DFT results

Compound  Symmetry  Functional  Result
AuV2O6  C2/c  r2SCAN+U shifted to the HSE06 gap  calculated onset–gap separation (E$_{onset}$ − E$_{gap}$) 0.00 eV; energy at which direct absorption first reaches 10 per micrometre 1.43 eV; ideal solar conversion efficiency of a 0.5 micron thick PV cell without phonon-assisted absorption 29.6 %
C18H4F4N4S4  P-1  r2SCAN+rVV10 shifted to the HSE06 gap  calculated onset–gap separation (E$_{onset}$ − E$_{gap}$) 0.34 eV; energy at which direct absorption first reaches 10 per micrometre 2.19 eV; direct optical absorption coefficient α at λ = 589 nm 0.00 per μm; ideal solar conversion efficiency of a 0.5 micron thick PV cell without phonon-assisted absorption 13.4 %